DFT results

According to DFT-r2SCAN, As3Au5Ba2 (space group No. 115) has an average volume per atom of 24.1 Å3/atom. According to DFT-r2SCAN, Cu2S4TaTl (space group No. 40) has a density-of-states mass of conduction electrons of 3.3 mₑ, an effective conduction band density of states (300 K) of 1.5e+20 per cm³, a CB1–CB2 separation of 0.00 eV, a hole effective mass of 1.7 mₑ, a hole DOS effective mass of 2.5 mₑ and a valence band effective density of states N_v at 300 K of 1e+20 per cm³. According to r2SCAN+rVV10, acetic acid (C2H4O2) (space group No. 33) has a G-modulus of 5.8 GPa, a Young's modulus of 15.1 GPa, a Poisson ratio of 0.30, a theoretical density of 1.43 g/cm³, a bulk modulus −V(∂P/∂V) of 12.2 GPa and an A_U of 0.72. At the r2SCAN+rVV10 level, K2HoYTe4 (space group P2/m) shows a hole effective mass along a of 0.37 mₑ, a hole effective mass along [010] of 0.37 mₑ and an effective mass of holes along c* of 2.3 mₑ. At the r2SCAN+rVV10 level, Br6CeY (space group No. 12) shows an E above hull of 64 meV atom⁻¹, a cohesive energy per atom of 4.29 eV/atom and a theoretical density of 4.21 g/cm³. At the r2SCAN with HSE06 band edges level, a carbon dopant on a nitrogen site in N2O3Zr3 (space group No. 8) (2a (0.09, 0, 0.18), allowed μ_i giving the lowest defect ΔH_f) (remark: further charges may be stable) shows a formation energy with the Fermi level at midgap of 2.82 eV. According to r2SCAN+rVV10, Ba2MgP2 (space group No. 72) has a G-modulus of 19.8 GPa, a Young's modulus of 51.8 GPa, a Poisson ratio of 0.31, a theoretical density of 4.04 g/cm³, a bulk modulus −V(∂P/∂V) of 45.1 GPa and an A_U of 0.46. At the r2SCAN+rVV10 level, the Fm-3m lead sulfide (100)/R-3m copper gallium oxide (01-12) interface shows a work of separation per unit area of 0.687 J/m2, a minimum atom–atom distance between film and substrate of 2.63 Å and an interfacial dipole energy of -0.717 eV.